Calculations on monoclinic BaYAgSe₃ (P2₁/m, monoclinic) with r²SCAN+rVV10 yield a modulus of rigidity (G) of 25.6 GPa, a tensile modulus of 64.9 GPa, a Poisson's ratio ν of 0.27, a calculated density of 5.73 g/cm3, a bulk modulus (K) of 45.2 GPa and a universal anisotropy of 0.78. Calculations on Zn2Mo3O8 (P63mc) with r²SCAN yield a modulus of rigidity (G) of 75 GPa and a tensile modulus of 198 GPa. Calculations on triclinic La₄FeGa₃O₁₂ (P1̄, triclinic) with r²SCAN+U yield a modulus of rigidity (G) of 87.8 GPa, a tensile modulus of 226 GPa, a Poisson's ratio ν of 0.29, a calculated density of 7.04 g/cm3, a bulk modulus (K) of 177 GPa and a universal anisotropy of 0.12. With r²SCAN, we obtain for orthorhombic Hf₄BN₂ (Imma, orthorhombic) a modulus of rigidity (G) of 133 GPa and a tensile modulus of 327 GPa.